Computed values

## Ni2In3 (P-3m1, No. 164)
DFT (LDA) results
volume of the unit cell: 84.33 Å³
number of formula units Z: 1
volume per atom: 16.87 Å³

## Sc3In2GaN6 (P3m1, No. 156)
PET-MAD-S 1.6 (machine-learned potential) results
cell volume (12 atoms): 171.4 Å³